{"compound": "V2FePt2", "space_group": "C2/m", "method": "r2SCAN", "CIE 1976 lightness": 80, "a* value": 1, "CIELAB b*": 0.00, "chroma (C*ab)": 1}
{"compound": "WRh2Ir", "space_group": "Amm2", "method": "r2SCAN", "CIE 1976 lightness": 83, "a* value": 0.00, "CIELAB b*": -2, "chroma (C*ab)": 2}
{"compound": "Ca2Cu", "space_group": "Pnma", "method": "r2SCAN", "CIE 1976 lightness": 88, "a* value": -5, "CIELAB b*": 14, "chroma (C*ab)": 15}
{"compound": "LaAuAs", "space_group": "P3m1", "method": "r2SCAN", "CIE 1976 lightness": 73, "a* value": 0.00, "CIELAB b*": 6, "chroma (C*ab)": 6}
{"compound": "Ta2NbZn", "space_group": "P4/mmm", "method": "r2SCAN", "CIE 1976 lightness": 81, "a* value": 0.00, "CIELAB b*": 5, "chroma (C*ab)": 5}
{"compound": "Y6Zn5Sn", "space_group": "Immm", "method": "r2SCAN", "CIE 1976 lightness": 78, "a* value": 1, "CIELAB b*": 1, "chroma (C*ab)": 1}
{"compound": "MgPt5Ga", "space_group": "P4/mmm", "method": "r2SCAN", "CIE 1976 lightness": 81, "a* value": 3, "CIELAB b*": -4, "chroma (C*ab)": 5}
{"compound": "Sc12Pt6Bi", "space_group": "Im-3", "method": "r2SCAN", "CIE 1976 lightness": 76, "a* value": -3, "CIELAB b*": 4, "chroma (C*ab)": 5}
{"compound": "MoPd5Cu4", "space_group": "P4/mmm", "method": "r2SCAN", "CIE 1976 lightness": 82, "a* value": 1, "CIELAB b*": 1, "chroma (C*ab)": 2}
{"compound": "YMgRh", "space_group": "P-62m", "method": "r2SCAN", "CIE 1976 lightness": 79, "a* value": -1, "CIELAB b*": -1, "chroma (C*ab)": 2}
{"compound": "Y8Ge3SbTe4", "space_group": "R-3m", "method": "r2SCAN+rVV10", "CIE 1976 lightness": 67, "a* value": 2, "CIELAB b*": 5, "chroma (C*ab)": 5}
{"compound": "Ca9In4N", "space_group": "I4/m", "method": "r2SCAN", "CIE 1976 lightness": 73, "a* value": 6, "CIELAB b*": 4, "chroma (C*ab)": 7}
{"compound": "V3Cr2Al", "space_group": "P4/mmm", "method": "r2SCAN", "CIE 1976 lightness": 79, "a* value": -2, "CIELAB b*": -2, "chroma (C*ab)": 3}
{"compound": "Mg3IrCu", "space_group": "Cmcm", "method": "r2SCAN", "CIE 1976 lightness": 80, "a* value": 5, "CIELAB b*": 3, "chroma (C*ab)": 5}
{"compound": "SbSe", "space_group": "P-3m1", "method": "r2SCAN+rVV10", "CIE 1976 lightness": 82, "a* value": -2, "CIELAB b*": -2, "chroma (C*ab)": 3}
{"compound": "Sr3Rh7Ga2", "space_group": "R-3m", "method": "r2SCAN", "CIE 1976 lightness": 84, "a* value": 0.00, "CIELAB b*": 5, "chroma (C*ab)": 5}
{"compound": "Ni2RuZn", "space_group": "P4/mmm", "method": "r2SCAN", "CIE 1976 lightness": 86, "a* value": 0.00, "CIELAB b*": 1, "chroma (C*ab)": 1}
{"compound": "LaIr", "space_group": "P63/mmc", "method": "r2SCAN", "CIE 1976 lightness": 74, "a* value": -4, "CIELAB b*": 0.00, "chroma (C*ab)": 4}
{"compound": "Y2CuZn3", "space_group": "Pmm2", "method": "r2SCAN", "CIE 1976 lightness": 85, "a* value": -4, "CIELAB b*": 26, "chroma (C*ab)": 26}
{"compound": "Zr6B2CS3", "space_group": "C2/m", "method": "r2SCAN", "CIE 1976 lightness": 68, "a* value": 0.00, "CIELAB b*": -4, "chroma (C*ab)": 4}
{"compound": "Zr10Sn3Sb3", "space_group": "P-62m", "method": "r2SCAN", "CIE 1976 lightness": 76, "a* value": -1, "CIELAB b*": 2, "chroma (C*ab)": 3}
{"compound": "Li3Sn2", "space_group": "P21/m", "method": "r2SCAN", "CIE 1976 lightness": 83, "a* value": -2, "CIELAB b*": 3, "chroma (C*ab)": 3}
{"compound": "CaGaGe", "space_group": "P63/mmc", "method": "r2SCAN", "CIE 1976 lightness": 77, "a* value": 1, "CIELAB b*": 1, "chroma (C*ab)": 2}
{"compound": "LaSc2S4", "space_group": "Cmcm", "method": "r2SCAN", "CIE 1976 lightness": 48, "a* value": -3, "CIELAB b*": -11, "chroma (C*ab)": 11}